At the r2SCAN level, monoclinic AlPO4 (aluminium orthophosphate) (C2) shows an energy offset between the first and second valence bands of 0.00 eV.
According to r2SCAN+rVV10, monoclinic HgI3 (C2) has an energy offset between the first and second valence bands of 0.20 eV.
According to r2SCAN, BaY2O4 (Fd-3m) has an energy offset between the first and second valence bands of 0.00 eV.
According to r2SCAN, orthorhombic CaTi3O7 (Pnma) has an energy offset between the first and second valence bands of 0.00 eV.